Computed values

## V2CH2 (P-3m1)
r2SCAN results
Wulff-averaged surface energy: 1.37 J/m2
fraction of the Wulff shape covered by the predominant {hkl} family: 67 %
Wulff shape flatness: 1.56
elongation of the equilibrium morphology: 1
sphericity Ψ of the equilibrium particle shape: 0.82
E<sub>form</sub> (5 nm NP): -0.354 eV per atom

## CuPd<sub>3</sub>La<sub>4</sub> (Pmm2), face: (0 0 1)
r2SCAN results
Wulff-averaged surface energy: 0.85 J/m2
fraction of the Wulff shape covered by the predominant {hkl} family: 43 %
Wulff shape flatness: 1.14
elongation of the equilibrium morphology: 1.05
sphericity Ψ of the equilibrium particle shape: 0.91
E<sub>form</sub> (5 nm NP): -0.485 eV per atom

## Hf8InSi8Sb4Te4 (Cmmm)
r²SCAN+rVV10 results
Wulff-averaged surface energy: 0.57 J/m2
fraction of the Wulff shape covered by the predominant {hkl} family: 70 %
Wulff shape flatness: 5.03
elongation of the equilibrium morphology: 1.02
sphericity Ψ of the equilibrium particle shape: 0.62
E<sub>form</sub> (5 nm NP): -0.493 eV per atom

## Ga<sub>4</sub>Rh<sub>5</sub>Fe (R-3m)
r2SCAN results
Wulff-averaged surface energy: 1.65 J/m2
Wulff shape flatness: 1.02
elongation of the equilibrium morphology: 1
sphericity Ψ of the equilibrium particle shape: 0.93
E<sub>form</sub> (5 nm NP): -0.481 eV per atom